First-principles data

DFT-PBE gives MnSnBi (Fmmm) a conventional cell volume of 544.1 Å³ and a number of formula units Z of 8.
DFT-PBEsol gives rhombohedral Al1 Cu1 O2 (No. 166) a conventional cell volume (hexagonal axes) of 110.5 Å³ and a number of formula units Z of 3.
DFT-r2SCAN gives orthorhombic Ce1 H1 Rh1 (No. 36) a conventional cell volume (Z = 4) of 203.4 Å³.
DFT-PBEsol gives cubic Ag1 Al1 (No. 198) a conventional cell volume of 130.9 Å³, a number of atoms in the cell of 8 and a volume per atom of 16.36 Å³.